Calculated properties

Compound  Case  Theory  Remark  Formation energy with Fermi level at valence band top (charge 0) [eV]
alpha-Ge  interstitial O, at the allowed chemical potentials that minimize its formation energy  r2SCAN with HSE06 band edges  further charges may be stable  1.24